Calculated properties

PtCu9Au2 in P4/mmm, No. 123 / r2SCAN meta-GGA / volume per atom: 12.8 Å3/atom